Simulation summary

formula, symmetry, case, method, signed quadrupole coupling constant (QCC) of Sb [mm/s], principal component of the electric field gradient at the antimony site [×10²¹ V/m²], EFG asymmetry parameter η at the Sb site
cubic NiO12Sb3Sr4, Im-3m, 121Sb Mössbauer resonance, r2SCAN, 7.80, -17.8, 0.00